{"compound": "SrPtCl6", "space_group": "R-3m", "method": "r2SCAN+rVV10", "cell volume per atom [Å³/atom]": 25.2}
{"compound": "Ca5As5P3", "space_group": "Cm", "method": "PBEsol", "cell volume per atom [Å³/atom]": 23.5}
{"compound": "SrF2", "space_group": "P-62m", "method": "r2SCAN", "mean onsite force constant of the strontium atoms [N/m]": 136, "mean onsite force constant of the fluorine atoms [N/m]": 75}
{"compound": "olivine-type MgAl2S4", "system": "v_Mg", "method": "r2SCAN with HSE06 band edges", "remark": "further charges may be stable", "PL band width W(300 K) for electron capture by the -1 state [eV]": 0.45}
{"compound": "RuVO4", "space_group": "I41md", "method": "r2SCAN+U", "energy of the lowest non-altermagnetic order relative to the lowest altermagnetic order [meV per magnetic atom]": -7.1}
{"compound": "ThPu4H10", "space_group": "I4/mmm", "method": "r2SCAN", "net magnetization [μB per atom]": 0.00}
{"compound": "Rh3In2S2", "space_group": "R-3m", "method": "PET-OMAD-S (machine-learned potential)", "ΔEf [eV per atom]": -0.56}
{"compound": "MgCo6GaC2", "space_group": "Fm-3m", "system": "spins alternating (111) planes", "method": "WC", "N(E) within ~0.2 eV of EF [states/eV per atom]": 0.817, "largest local spin magnetic moment μ_spin [μB]": 0.000}
{"compound": "Ba2InPaO6", "space_group": "Fm-3m", "method": "r2SCAN", "mean atoms-in-molecules (AIM) basin volume for Ba [Å3]": 24.0, "mean atoms-in-molecules (AIM) basin volume for In [Å3]": 11.2, "mean atoms-in-molecules (AIM) basin volume for Pa [Å3]": 14.9, "mean atoms-in-molecules (AIM) basin volume for O [Å3]": 14.5}
{"compound": "orthorhombic SrRuO3(010)/cubic Ba2MgWO6(100) interface", "method": "r2SCAN+rVV10", "minimum interfacial distance [Å]": 1.93, "dipole potential step across the interface [eV]": 2.72}
{"compound": "Co3RhIr12", "space_group": "P4/mmm", "method": "r2SCAN", "C11 [GPa]": 527, "C12 [GPa]": 229, "C13 [GPa]": 228, "C33 [GPa]": 523, "C44 [GPa]": 236, "C66 [GPa]": 239}
{"compound": "Zr3Sc3Rh4In6", "space_group": "Amm2", "method": "GAM", "cell volume per atom [Å³/atom]": 20.5}